Calculated properties

With r²SCAN + spin-orbit coupling, we obtain for CrRh6Zn intermetallic (P4/mmm) a magnetocrystalline anisotropy coefficient of 0.13 MJ/m³ and a magnetic anisotropy energy (MAE) of 0.087 meV per magnetic atom.
With r²SCAN+U, we obtain for the calcium aluminum vanadium oxide Ca2AlVO5 (Cm) (T = 300 K) a force from third-order IFCs as % of that from second-order IFCs at classical thermal displacements of 15, a percent 4-phonon contribution to τ⁻¹ of heat-carrying phonons of 11 and a percentage of κ_lat carried by phonon coherences of 18.